Simulation summary

Q: What does r2SCAN meta-GGA give for Yb2LuBiO6 in P21/c?
A: The total magnetic moment per atom is 0.00 μB per atom.

Q: What does r2SCAN meta-GGA give for triclinic Al22GdO34 in P-1, triclinic?
A: The total magnetic moment per atom is 0.00 μB per atom.